[r²SCAN] tetragonal Fe1 Mn1 (space group P4/mmm): total spin moment = 2.5 μB per formula unit
[r2SCAN+rVV10] AuAt2Cl (space group Cm): total spin moment = 0.00 μB per formula unit